{"formula": "Ga4Br7", "sg": "R-3m", "xc": "PET-MAD-S 1.6 (machine-learned potential)", "cell volume V (hexagonal axes) [Å³]": 2129, "number of atoms in the cell": 66, "volume per atom [Å³]": 32.26}
{"formula": "CsTl4Bi2", "sg": "Pnnm", "xc": "r²SCAN+rVV10", "unit-cell volume [Å³]": 500.5, "number of atoms in the cell": 14, "volume per atom [Å³]": 35.75}
{"formula": "hcp cadmium", "xc": "DFT-PBE", "volume of the unit cell [Å³]": 46.53, "number of atoms in the cell": 2}
{"formula": "AlGaNSb", "sg": "#25", "xc": "DFT-PBE", "unit cell volume [Å³]": 75.92, "number of formula units Z": 1, "volume per atom [Å³]": 18.98}